* BaSnGe (space group P3m1): DFT (r2SCAN) barium electric field gradient (V_zz) 2.45 ×10²¹ V/m², (V_xx − V_yy)/V_zz at the Ba site 0.00, magnitude of the Ba quadrupole coupling constant 14.0 MHz, Ba NQR frequency ν_NQR (highest line) 6.98 MHz, tin electric field gradient (V_zz) -12.7 ×10²¹ V/m², (V_xx − V_yy)/V_zz at the Sn site 0.00
* CsFe(HPO4)F2 (space group C222_1): r²SCAN+U iron electric field gradient (V_zz) -2.93 ×10²¹ V/m², (V_xx − V_yy)/V_zz at the Fe site 0.39, hydrogen electric field gradient (V_zz) 2.77 ×10²¹ V/m², (V_xx − V_yy)/V_zz at the H site 0.12, magnitude of the H quadrupole coupling constant 0.191 MHz, H NQR frequency ν_NQR (highest line) 0.149 MHz
* Na2SrBiH (space group P4/mmm): r²SCAN+rVV10 sodium electric field gradient (V_zz) -0.08 ×10²¹ V/m², (V_xx − V_yy)/V_zz at the Na site 0.25, magnitude of the Na quadrupole coupling constant 0.201 MHz, Na NQR frequency ν_NQR (highest line) 0.102 MHz, strontium electric field gradient (V_zz) 3.85 ×10²¹ V/m², (V_xx − V_yy)/V_zz at the Sr site 0.00
* TlIn2AlF6 (space group P-1): DFT (r2SCAN) thallium electric field gradient (V_zz) -11.3 ×10²¹ V/m², (V_xx − V_yy)/V_zz at the Tl site 0.09, indium electric field gradient (V_zz) -5.99 ×10²¹ V/m², (V_xx − V_yy)/V_zz at the In site 0.73, magnitude of the In quadrupole coupling constant 112 MHz, In NQR frequency ν_NQR (highest line) 17.8 MHz
* BaIrGe3 (space group I4mm): DFT (r2SCAN) barium electric field gradient (V_zz) 2.14 ×10²¹ V/m², (V_xx − V_yy)/V_zz at the Ba site 0.00, magnitude of the Ba quadrupole coupling constant 12.2 MHz, Ba NQR frequency ν_NQR (highest line) 6.11 MHz
* K3Cu2NiF9 (space group C2): r²SCAN+U copper electric field gradient (V_zz) -23.6 ×10²¹ V/m², (V_xx − V_yy)/V_zz at the Cu site 0.86, magnitude of the Cu quadrupole coupling constant 126 MHz, Cu NQR frequency ν_NQR (highest line) 70.2 MHz, nickel electric field gradient (V_zz) 0.45 ×10²¹ V/m², (V_xx − V_yy)/V_zz at the Ni site 0.44
* Ca3Mg9Rh2 (space group Immm): DFT (r2SCAN) rhodium electric field gradient (V_zz) -3.98 ×10²¹ V/m², (V_xx − V_yy)/V_zz at the Rh site 0.93
* Sc4InS2 (space group Cmcm): DFT (r2SCAN) indium electric field gradient (V_zz) 7.75 ×10²¹ V/m², (V_xx − V_yy)/V_zz at the In site 0.07, magnitude of the In quadrupole coupling constant 145 MHz, In NQR frequency ν_NQR (highest line) 24.1 MHz, sulfur electric field gradient (V_zz) -0.94 ×10²¹ V/m², (V_xx − V_yy)/V_zz at the S site 0.75
* AgSi2BO6 (space group C2/c): DFT (r2SCAN) silver electric field gradient (V_zz) -14.7 ×10²¹ V/m², (V_xx − V_yy)/V_zz at the Ag site 0.75, silicon electric field gradient (V_zz) -1.50 ×10²¹ V/m², (V_xx − V_yy)/V_zz at the Si site 0.21, boron electric field gradient (V_zz) 0.35 ×10²¹ V/m², (V_xx − V_yy)/V_zz at the B site 0.78
* C4H7ONICl (space group P-1): r²SCAN+rVV10 oxygen electric field gradient (V_zz) 10.7 ×10²¹ V/m², (V_xx − V_yy)/V_zz at the O site 0.81, magnitude of the O quadrupole coupling constant 6.65 MHz, O NQR frequency ν_NQR (highest line) 1.81 MHz, nitrogen electric field gradient (V_zz) -7.91 ×10²¹ V/m², (V_xx − V_yy)/V_zz at the N site 0.05
* vanadium(III) fluoride (space group C2/c): r²SCAN+U vanadium electric field gradient (V_zz) -7.92 ×10²¹ V/m², (V_xx − V_yy)/V_zz at the V site 0.26, magnitude of the V quadrupole coupling constant 9.95 MHz, V NQR frequency ν_NQR (highest line) 2.12 MHz
* Sc3Ni2Si2 (space group Pbcm): DFT (r2SCAN) nickel electric field gradient (V_zz) 5.02 ×10²¹ V/m², (V_xx − V_yy)/V_zz at the Ni site 0.04, magnitude of the Ni quadrupole coupling constant 19.7 MHz, Ni NQR frequency ν_NQR (highest line) 9.83 MHz
* Ca3Mg4Ge4 (space group Immm): DFT (r2SCAN) magnesium electric field gradient (V_zz) -0.51 ×10²¹ V/m², (V_xx − V_yy)/V_zz at the Mg site 0.47, magnitude of the Mg quadrupole coupling constant 2.48 MHz, Mg NQR frequency ν_NQR (highest line) 0.715 MHz
* Pd2PtZn2 (space group Cmmm): DFT (r2SCAN) palladium electric field gradient (V_zz) 3.96 ×10²¹ V/m², magnitude of the Pd quadrupole coupling constant 63.3 MHz, Pd NQR frequency ν_NQR (highest line) 18.8 MHz, zinc electric field gradient (V_zz) -1.17 ×10²¹ V/m², (V_xx − V_yy)/V_zz at the Zn site 0.29
* CaAu6Zn6 (space group P6/mmm): DFT (r2SCAN) calcium electric field gradient (V_zz) 0.86 ×10²¹ V/m², (V_xx − V_yy)/V_zz at the Ca site 0.00, magnitude of the Ca quadrupole coupling constant 0.851 MHz, Ca NQR frequency ν_NQR (highest line) 0.182 MHz, zinc electric field gradient (V_zz) 2.56 ×10²¹ V/m², (V_xx − V_yy)/V_zz at the Zn site 0.52
* LaIrCuIn5 (space group Imm2): DFT (r2SCAN) lanthanum electric field gradient (V_zz) 14.0 ×10²¹ V/m², (V_xx − V_yy)/V_zz at the La site 0.04, magnitude of the La quadrupole coupling constant 69.6 MHz, La NQR frequency ν_NQR (highest line) 14.9 MHz, copper electric field gradient (V_zz) 1.53 ×10²¹ V/m², (V_xx − V_yy)/V_zz at the Cu site 0.39
* CoMn5O12 (space group C2/m): r²SCAN+U+rVV10 cobalt electric field gradient (V_zz) 12.1 ×10²¹ V/m², (V_xx − V_yy)/V_zz at the Co site 0.00, magnitude of the Co quadrupole coupling constant 123 MHz, Co NQR frequency ν_NQR (highest line) 26.4 MHz
* gold difluoride (space group I4/mcm): DFT (r2SCAN) fluorine electric field gradient (V_zz) 20.4 ×10²¹ V/m², (V_xx − V_yy)/V_zz at the F site 0.30
* Ca3MgNi14 (space group R3m): DFT (r2SCAN) magnesium electric field gradient (V_zz) 0.38 ×10²¹ V/m², (V_xx − V_yy)/V_zz at the Mg site 0.00, magnitude of the Mg quadrupole coupling constant 1.84 MHz, Mg NQR frequency ν_NQR (highest line) 0.553 MHz
* AuBrF6 (space group P21): r²SCAN+rVV10 bromine electric field gradient (V_zz) -159 ×10²¹ V/m², (V_xx − V_yy)/V_zz at the Br site 0.10, magnitude of the Br quadrupole coupling constant 1184 MHz, Br NQR frequency ν_NQR (highest line) 593 MHz
* indium(III) fluoride (space group Pnma): DFT (r2SCAN) indium electric field gradient (V_zz) -0.65 ×10²¹ V/m², (V_xx − V_yy)/V_zz at the In site 0.10, magnitude of the In quadrupole coupling constant 12.2 MHz, In NQR frequency ν_NQR (highest line) 2.03 MHz
* PrCuAl3 (space group I4mm): DFT (r2SCAN) copper electric field gradient (V_zz) 0.80 ×10²¹ V/m², (V_xx − V_yy)/V_zz at the Cu site 0.00, magnitude of the Cu quadrupole coupling constant 4.25 MHz, Cu NQR frequency ν_NQR (highest line) 2.13 MHz
* NaCaScF6 (space group P42nm): DFT (r2SCAN) sodium electric field gradient (V_zz) 0.56 ×10²¹ V/m², (V_xx − V_yy)/V_zz at the Na site 0.75, magnitude of the Na quadrupole coupling constant 1.41 MHz, Na NQR frequency ν_NQR (highest line) 0.768 MHz, calcium electric field gradient (V_zz) 2.11 ×10²¹ V/m², (V_xx − V_yy)/V_zz at the Ca site 0.14
* Sc3PdCu2Al3 (space group P-62m): DFT (r2SCAN) scandium electric field gradient (V_zz) -0.84 ×10²¹ V/m², (V_xx − V_yy)/V_zz at the Sc site 0.91, magnitude of the Sc quadrupole coupling constant 4.48 MHz, Sc NQR frequency ν_NQR (highest line) 0.874 MHz, palladium electric field gradient (V_zz) 6.56 ×10²¹ V/m², (V_xx − V_yy)/V_zz at the Pd site 0.00
* BaCaVF6 (space group P-31c): r²SCAN+U barium electric field gradient (V_zz) -4.19 ×10²¹ V/m², (V_xx − V_yy)/V_zz at the Ba site 0.00, magnitude of the Ba quadrupole coupling constant 23.9 MHz, Ba NQR frequency ν_NQR (highest line) 12.0 MHz, calcium electric field gradient (V_zz) 1.88 ×10²¹ V/m², (V_xx − V_yy)/V_zz at the Ca site 0.00
* SrCrRuP2 (space group I-4m2): DFT (r2SCAN) strontium electric field gradient (V_zz) -3.56 ×10²¹ V/m², (V_xx − V_yy)/V_zz at the Sr site 0.00, magnitude of the Sr quadrupole coupling constant 26.2 MHz, Sr NQR frequency ν_NQR (highest line) 4.37 MHz, chromium electric field gradient (V_zz) 3.36 ×10²¹ V/m², (V_xx − V_yy)/V_zz at the Cr site 0.00
* (C2H10N2)(C4H2O4) (space group P-1): r²SCAN+rVV10 nitrogen electric field gradient (V_zz) 3.14 ×10²¹ V/m², (V_xx − V_yy)/V_zz at the N site 0.40, magnitude of the N quadrupole coupling constant 1.55 MHz, N NQR frequency ν_NQR (highest line) 1.32 MHz
* ThCoBN (space group P4/nmm): DFT (r2SCAN) nitrogen electric field gradient (V_zz) 0.83 ×10²¹ V/m², (V_xx − V_yy)/V_zz at the N site 0.00, magnitude of the N quadrupole coupling constant 0.412 MHz, N NQR frequency ν_NQR (highest line) 0.309 MHz
* Na2CrHf2Te6 (space group C2/m): r²SCAN+rVV10 sodium electric field gradient (V_zz) 0.12 ×10²¹ V/m², (V_xx − V_yy)/V_zz at the Na site 0.94, magnitude of the Na quadrupole coupling constant 0.300 MHz, Na NQR frequency ν_NQR (highest line) 0.170 MHz, chromium electric field gradient (V_zz) 4.92 ×10²¹ V/m², (V_xx − V_yy)/V_zz at the Cr site 0.25
* CaLa2YS4 (space group P2/m): DFT (r2SCAN) calcium electric field gradient (V_zz) 0.27 ×10²¹ V/m², (V_xx − V_yy)/V_zz at the Ca site 0.17, magnitude of the Ca quadrupole coupling constant 0.267 MHz, Ca NQR frequency ν_NQR (highest line) 0.057 MHz, yttrium electric field gradient (V_zz) 0.62 ×10²¹ V/m², (V_xx − V_yy)/V_zz at the Y site 0.62
* AmAsO4 (space group I41/a): DFT (r2SCAN) arsenic electric field gradient (V_zz) 3.24 ×10²¹ V/m², (V_xx − V_yy)/V_zz at the As site 0.00, magnitude of the As quadrupole coupling constant 24.3 MHz, As NQR frequency ν_NQR (highest line) 12.2 MHz, oxygen electric field gradient (V_zz) 13.6 ×10²¹ V/m², (V_xx − V_yy)/V_zz at the O site 0.24
* Cr2ZnC (space group P63/mmc): DFT (r2SCAN) chromium electric field gradient (V_zz) 1.09 ×10²¹ V/m², (V_xx − V_yy)/V_zz at the Cr site 0.69, magnitude of the Cr quadrupole coupling constant 3.97 MHz, Cr NQR frequency ν_NQR (highest line) 2.13 MHz, zinc electric field gradient (V_zz) -6.62 ×10²¹ V/m², (V_xx − V_yy)/V_zz at the Zn site 0.04